{"compound": "Cs3CoF6", "space_group": "Fm-3m", "method": "WC", "remark": "not the ground state", "volume of the unit cell (Z = 4) [Å³]": 812.9}
{"compound": "Ta2Ga", "space_group": "I4/mmm", "method": "r2SCAN", "volume of the unit cell [Å³]": 101.9, "number of formula units Z": 2}
{"compound": "Ca2Al3Zr14N19", "space_group": "R3m", "method": "r2SCAN", "volume of the unit cell (hexagonal axes) [Å³]": 1377, "number of atoms in the cell": 114}
{"compound": "MnPd7As2", "space_group": "I4/mmm", "method": "r2SCAN", "volume of the unit cell (Z = 2) [Å³]": 319.8}
{"compound": "TaAs2", "space_group": "C2/m", "method": "r2SCAN", "volume of the unit cell [Å³]": 216.6, "number of atoms in the cell": 12}
{"compound": "Cu2CdPbSeS3", "space_group": "P1", "method": "SevenNet-l3i5 (machine-learned potential)", "volume of the unit cell [Å³]": 187.1, "number of atoms in the cell": 8}
{"compound": "ordered Cd0.75Zn0.25S", "space_group": "P-4m2", "method": "r2SCAN", "volume of the unit cell (8 atoms) [Å³]": 190.5}
{"compound": "Fe2RhCo", "space_group": "Cmmm", "method": "MACE-MPA-0 (machine-learned potential)", "volume of the unit cell [Å³]": 203.2, "number of formula units Z": 4}